DFT results

Q: What does r2SCAN meta-GGA give for Mn2Co2Ni2InAl (P-4m2)?
A: The modulus of rigidity (G) is 91.9 GPa, the Young's modulus is 232 GPa, the Poisson's ratio (μ) is 0.26, the density is 7.99 g cm⁻³, the bulk modulus B is 161 GPa and the elastic anisotropy index Aᵁ is 0.96.

Task: estimate the r2SCAN+rVV10 result for Tl2O (R-3m).
Answer: stiffness coefficient c11 61.4 GPa, stiffness coefficient c12 27.5 GPa, stiffness coefficient c13 16.1 GPa, stiffness coefficient c33 33.6 GPa, stiffness coefficient c44 11.6 GPa and stiffness coefficient c14 3.1 GPa